Computed values

We ran SOGGA on intermetallic TiWNiCu (P4mm) and found that its largest local spin magnetic moment μ$_{spin}$ is 0.000 Bohr magnetons.
We ran r²SCAN on TmPtSn (P-62m) and found that its mean Bader charge on thulium atoms is 1.69 e, its mean Bader charge on platinum atoms is -1.78 e and its mean Bader charge on tin atoms is 0.09 e.
We ran SevenNet-0 (machine-learned potential) on Ba3LaO4 (C2/m) (-4.5% biaxial strain in the (001) plane, other dimensions held) and found that its strain energy E$_s$ is 46.50 meV/atom and its ⟨σ$_∥$⟩ (tension positive) is -8.790 GPa.
When C$_{14}$H$_{12}$CuN$_8$S$_2$ (C2/c) is calculated with r2SCAN+rVV10, the K/μ is 2.69, the P-wave velocity V$_P$ is 3.74 km/s, the shear wave velocity is 1.86 km/s, the average elastic wave velocity v$_m$ is 2.09 km/s, the θ$_{Debye}$ is 283 K and the minimum lattice thermal conductivity κ$_{min}$ is 0.86 W/m-K.
We ran r²SCAN on Ba2MgAu4Sn3 (P-4m2) and found that its distance between the nearest gold and tin atoms is 2.77 Å, its distance between the nearest magnesium and gold atoms is 2.78 Å and its distance between the nearest barium and gold atoms is 3.61 Å.
When lanthanum nickel copper arsenide (LaNiCuAs$_2$) (I$\bar{4}$m2) is calculated with r²SCAN, the 400–700 nm absorption cross section per volume of a sphere in water in the small-particle limit is 19 μm²/μm³ and the 700–1350 nm absorption cross section per volume of a sphere in water in the small-particle limit is 7.4 μm²/μm³.
We ran PBEsol on manganese iron germanide (MnFeGe$_2$) (P4/mmm) (-2.25% biaxial strain in the (100) plane, other dimensions held) and found that its net magnetic moment μ is 0.15 μB per atom.
When yttrium cobalt silicide (Y$_2$Co$_3$Si) (R$\bar{3}$m) is calculated with r²SCAN, the Y magnetic moment is -0.19 Bohr magnetons and the Co magnetic moment is 1.28 Bohr magnetons.